Computed values

1. BaPd2SnP (P4/nmm): DFT (r2SCAN) plasma frequency 4.50 eV, rms Fermi velocity 5.57 ×10⁵ m/s, resistivity times mean free path 14.1 ×10⁻¹⁶ Ω m², lowest plasma frequency 3.47 eV, highest plasma frequency 4.94 eV, resistivity times mean free path along best axis 11.9 ×10⁻¹⁶ Ω m²